Calculated properties

* zinc gallium selenide [P-42m], Si dopant on a Ga site (Si_Ga), in the growth regime where the defect forms most readily: r²SCAN with HSE06 band edges defect formation energy at mid-gap 0.30 eV
* InAgTeS [Cc], F dopant on a Te site (F_Te), in the growth regime where the defect forms most readily: r²SCAN+rVV10 with HSE06 band edges defect formation energy at mid-gap 1.24 eV
* RbBSe3 [P21/c], Sb on Se's site, site 4e at 0.44 0.68 0.68, in the growth that favours it most: r²SCAN+rVV10 with HSE06 band edges defect formation energy at mid-gap 1.19 eV
* ZnCs3H5 [I4/mcm], Ba dopant on a Cs site (Ba_Cs), lattice site 8h, frac. coords 0.18 0.68 0, host decomposition products as atomic reservoirs: r²SCAN with HSE06 band edges (remark: further charges may be stable) defect formation energy at mid-gap 0.03 eV